With r2SCAN+rVV10, we obtain for 1L WSSe (Se side down) in contact with VN(100) an ideal work of separation (unrelaxed) of 0.535 J/m^2, a vertical distance between the monolayer and the surface of 3.08 Å, a contact work function of 3.78 eV and a vacuum-level shift ΔE_vac upon sheet adsorption of 0.803 eV.

Calculations on 1L WSSe (S side down) in contact with Td-MoTe2 with r2SCAN+rVV10 yield an ideal work of separation (unrelaxed) of 0.271 J/m^2, a vertical distance between the monolayer and the surface of 3.427 Å, a contact work function of 4.643 eV and a vacuum-level shift ΔE_vac upon sheet adsorption of -0.596 eV.

With r2SCAN+rVV10, we obtain for 1L WSe2 in contact with Ti(10-10) (remark: the sheet didn't stay whole) an ideal work of separation (unrelaxed) of 2.14 J/m^2, a contact work function of 3.97 eV and a vacuum-level shift ΔE_vac upon sheet adsorption of 0.373 eV.

With r2SCAN+rVV10, we obtain for 1L MoTe2 in contact with Ti(11-20) (remark: the sheet didn't stay whole) an ideal work of separation (unrelaxed) of 2.60 J/m^2, a vertical distance between the monolayer and the surface of 2.12 Å, a contact work function of 3.27 eV and a vacuum-level shift ΔE_vac upon sheet adsorption of 1.22 eV.

Calculations on 1L ZrSe3 in contact with Cu(110) with r2SCAN+rVV10 (remark: the sheet didn't stay whole) yield an ideal work of separation (unrelaxed) of 1.657 J/m^2, a vertical distance between the monolayer and the surface of 2.112 Å, a contact work function of 4.464 eV and a vacuum-level shift ΔE_vac upon sheet adsorption of 0.505 eV.

With r2SCAN+rVV10, we obtain for 1L HfS2 in contact with Bi(0001) an ideal work of separation (unrelaxed) of 0.295 J/m^2, a vertical distance between the monolayer and the surface of 3.16 Å, a contact work function of 4.22 eV and a vacuum-level shift ΔE_vac upon sheet adsorption of 0.857 eV.

With r2SCAN+rVV10, we obtain for 1L α-In2Se3 (tetrahedral In down) in contact with AuIn2(111) an ideal work of separation (unrelaxed) of 0.341 J/m^2, a vertical distance between the monolayer and the surface of 2.91 Å, a contact work function of 4.213 eV and a vacuum-level shift ΔE_vac upon sheet adsorption of 1.296 eV.

Calculations on 1L WS2 in contact with Pd(110) with r2SCAN+rVV10 yield an ideal work of separation (unrelaxed) of 1.51 J/m^2, a vertical distance between the monolayer and the surface of 2.18 Å and a contact work function of 4.80 eV.

With r2SCAN+rVV10, we obtain for monolayer α-In2Se3 (tetrahedral In down) on NbS2 an ideal work of separation (unrelaxed) of 0.277 J/m^2, a vertical distance between the monolayer and the surface of 3.29 Å, a contact work function of 6.30 eV and a vacuum-level shift ΔE_vac upon sheet adsorption of 0.381 eV.

With r2SCAN+rVV10, we obtain for 1L WSe2 in contact with Au(111) an ideal work of separation (unrelaxed) of 0.616 J/m^2, a vertical distance between the monolayer and the surface of 2.95 Å, a contact work function of 5.27 eV and a vacuum-level shift ΔE_vac upon sheet adsorption of -0.847 eV.

Calculations on 1L α-In2Se3 (octahedral In down) in contact with Al(100) with r2SCAN+rVV10 (remark: the sheet didn't stay whole) yield an ideal work of separation (unrelaxed) of 3.783 J/m^2, a vertical distance between the monolayer and the surface of 1.82 Å, a contact work function of 4.347 eV and a vacuum-level shift ΔE_vac upon sheet adsorption of 0.137 eV.

With r2SCAN+rVV10, we obtain for 1L ZrSe3 in contact with In(001) (remark: the sheet didn't stay whole) an ideal work of separation (unrelaxed) of 0.924 J/m^2, a vertical distance between the monolayer and the surface of 2.898 Å, a contact work function of 4.079 eV and a vacuum-level shift ΔE_vac upon sheet adsorption of 1.007 eV.